GGA-PBEsol gives cadmium telluride (CdTe) (+2.4% uniaxial deformation along [110]) a longitudinal sound speed in the polycrystalline material of 3.184 km s⁻¹, a vt (polycrystal) of 1.562 km s⁻¹ and a Debye temperature from elastic constants of 160.5 K. Experiment gives unstrained CdTe (F-43m) a Debye temperature of 162 K. Experiment gives unstrained CdTe (zincblende, F-43m) a longitudinal speed of sound of 3.4 km/s (300 K) and a transverse speed of sound of 1.7 km/s (300 K).